Simulation summary

Zr₃Ti₄ (space group P6₃/m, No. 176) by r2SCAN => formation energy relative to the convex hull 50 meV per atom, E_coh 5.07 eV atom⁻¹, density of states at the Fermi level 1.10 per eV per atom, bare electronic specific heat coefficient γ 18.13 mJ/(mol K²), mass per unit volume 5.53 g/cm³
ZrRhAg₂ (space group I4/mmm, No. 139) by r2SCAN => formation energy relative to the convex hull 84 meV per atom, E_coh 4.57 eV atom⁻¹, density of states at the Fermi level 0.26 per eV per atom, bare electronic specific heat coefficient γ 2.44 mJ/(mol K²), mass per unit volume 10.03 g/cm³
Pt₄CoNiCu₈ (space group P2/m, No. 10) by PBEsol+DMFT => electronic specific heat coefficient Cel/T 129.63 mJ/(mol K²)
MgS (space group F4̄3m, No. 216) by a learned potential, harmonic, at constant volume, without any electrons' part, on a structure that the potential relaxed and DFT didn't => harmonic phonon heat capacity at 298 K calculated with a machine-learned potential 43.4 J/(mol K); vs observed: MgS (Fm-3m): heat capacity 45.6 J/(mol K) (298 K)
Mn₂GaV₂Se₈ (space group Imm2, No. 44) by r2SCAN => formation energy relative to the convex hull 6 meV per atom, E_coh 3.82 eV atom⁻¹, density of states at the Fermi level 0.24 per eV per atom, bare electronic specific heat coefficient γ 7.3 mJ/(mol K²), mass per unit volume 5.30 g/cm³
Ni₃Al₄ with 2/24 substitution of Ni atoms by Cu and 13/32 substitution of Al atoms by Bi by r2SCAN (remark: it fails the test of stability) => volume change vs. the unreacted elements -7.66 %, enthalpy of formation -0.221 eV/atom, energy above the convex hull of competing phases 0.25 eV/atom
HfTaNbIr (space group F4̄3m, No. 216) by PBEsol+DMFT => electronic specific heat coefficient Cel/T 8.808 mJ/(mol K²)
amorphous As21In17Ag5Se57 by r2SCAN+rVV10 (remark: a learned potential made the glass) => phonon entropy at 300 K 5.14 k_B per atom, E_ZPE 24.2 meV per atom
ZnNb₂Se₄ (space group C2/m, No. 12) by r2SCAN => formation energy relative to the convex hull 102 meV per atom, E_coh 4.37 eV atom⁻¹, density of states at the Fermi level 0.35 per eV per atom, bare electronic specific heat coefficient γ 5.81 mJ/(mol K²), mass per unit volume 6.66 g/cm³
LaNi₂Al₃ (space group Cmcm, No. 63) by r2SCAN => formation energy relative to the convex hull 0.0 meV per atom, E_coh 4.66 eV atom⁻¹, density of states at the Fermi level 0.42 per eV per atom, bare electronic specific heat coefficient γ 5.94 mJ/(mol K²), mass per unit volume 5.54 g/cm³
CrO₂ (space group Pbcn, No. 60) by r2SCAN+U, harmonic => ω_upper/ω_lower of the lowest-lying phonon gap (r2SCAN+U, 1 if none) 1.02, zero-point vibrational energy (ZPVE) calculated with r2SCAN+U 75.9 meV per atom, vibrational entropy at 298 K (r2SCAN+U) 41.7 J/(mol K); vs observed: CrO2 (P42/mnm): standard entropy 51 J/(mol K) (298 K)
sellaite (MgF₂) by PBEsol => entropy S at T = 298.15 K 57.66 J/(mol K); vs observed: standard entropy 57.2 J/(mol K) (rutile, 298 K)
1T-VSe₂ by PBEsol+DMFT => electronic specific heat coefficient Cel/T 12.096 mJ/(mol K²)
TaV₂Pt (space group Ama2, No. 40) by r2SCAN => formation energy relative to the convex hull 7 meV per atom, E_coh 6.22 eV atom⁻¹, density of states at the Fermi level 0.86 per eV per atom, bare electronic specific heat coefficient γ 8.08 mJ/(mol K²), mass per unit volume 13.16 g/cm³, formation energy with SOC -0.488 eV atom⁻¹
perovskite CaZrS3 (space group Pnma) by r2SCAN => vibrational entropy at 50 K 13.0 J/(mol K), vibrational entropy at 100 K 46.5 J/(mol K), vibrational entropy at 200 K 108.0 J/(mol K), vibrational entropy at 298 K 151.5 J/(mol K), vibrational entropy at 600 K 235.0 J/(mol K), vibrational entropy at 1000 K 297.5 J/(mol K)
Sr4Cu2Au5 (space group P2/m) by r2SCAN => formation energy relative to the convex hull 74 meV per atom, E_coh 3.51 eV atom⁻¹, density of states at the Fermi level 0.29 per eV per atom, bare electronic specific heat coefficient γ 7.6 mJ/(mol K²), mass per unit volume 8.79 g/cm³, formation energy with SOC -0.584 eV atom⁻¹